Simulation summary

With HISS, we obtain for tetragonal ZnIn₂GeN₄ (space group I-42m) a theoretical HISS band gap of 2.27 eV and an offset of the lowest direct gap above the band gap calculated with HISS of 0.00 eV.